First-principles data

At the HSE06 level, the Sn–Cl complex (Sn_Si–Clᵢ) in silicon-I (remark: Sn_Si–Cl_i(+1) is lower with its parts further apart; shallow levels aren't counted) shows a highest stable charge state of 1 e.